DFT results

La<sub>2</sub>Ir<sub>3</sub>NiAs<sub>4</sub> (space group P-4m2); MACE-MPA-0 (machine-learned potential); ΔH<sub>f</sub> -0.80 eV atom⁻¹